Computed values

Compound  Symmetry  System  Functional  Result
K<sub>2</sub>CdGeTe<sub>4</sub>  I-42m  -  r2SCAN+rVV10  energy spacing of the two uppermost valence bands 0.00 eV
Nb4O5  P42/nmc  Nb 3d core level, reference: niobium, in space group 229  r2SCAN  core-level-to-VBM binding energy difference 204.13 eV; core-level ΔE<sub>b</sub> 1.83 eV; core-level shift excluding final-state screening 1.63 eV; relaxation contribution to the binding energy shift 0.19 eV
Ag<sub>6</sub>SiF<sub>12</sub>  R-3  -  r2SCAN  ρλ along the worst axis 374 ×10⁻¹⁶ Ω m²; spin polarisation of the current -100 %
Al<sub>4</sub>(P<sub>2</sub>S<sub>6</sub>)<sub>3</sub>  C2  for T = 600 K  r2SCAN+rVV10  lattice thermal conductivity κ<sub>L</sub> of an individual 100 nm crystallite along the a axis 2.9 W/(m K); κ<sub>L</sub> ∥ b (within one 100 nm grain) 3.0 W/(m K); c-axis lattice thermal conductivity of a single 100 nm grain 0.89 W/(m K)
double perovskite Ba<sub>2</sub>LuReO<sub>6</sub>  -  -  HSE06  calculated band gap 0.77 eV
Rb<sub>3</sub>AgS<sub>2</sub>  R-3c  -  r2SCAN+rVV10  shear modulus 7.2 GPa; modulus of elasticity 19.4 GPa; transverse contraction ratio 0.34; calculated density 3.39 g/cm^3; hydrostatic bulk modulus 20.5 GPa; elastic anisotropy index Aᵁ 0.37
Mg<sub>2</sub>Pd<sub>4</sub>Au<sub>3</sub>  C2/m  -  r2SCAN  formation energy from the elements -0.47 eV per atom
(111) pyrite-type OsS<sub>2</sub> surface  -  3 S termination above S  r2SCAN  calculated forbidden gap width at the crystal surface 0.00 eV
Cu<sub>2</sub>ZrTeSeS  C2/m  -  r2SCAN  perceptual lightness L* 69; CIELAB a* (+ red, − green) 0.00; b* (CIELAB color) 4; metric chroma C*<sub>ab</sub> 4
Co<sub>2</sub>PdPtNi<sub>8</sub>  C2/m  -  HSE12s  calculated band gap 0.00 eV
Ba<sub>3</sub>P<sub>2</sub>S<sub>8</sub>  P-3m1  n-type carriers  HSE06+SOC  highest power factor normalised by the relaxation time at room temperature 3.8 ×10¹⁰ W/(m K² s); highest power factor normalised by the relaxation time at 600 K 10 ×10¹⁰ W/(m K² s); highest power factor normalised by the relaxation time at 900 K 16 ×10¹⁰ W/(m K² s)
HfTi<sub>5</sub>Mo<sub>2</sub>Ga<sub>4</sub>  C2/m  -  r2SCAN  formation energy from the elements -0.46 eV per atom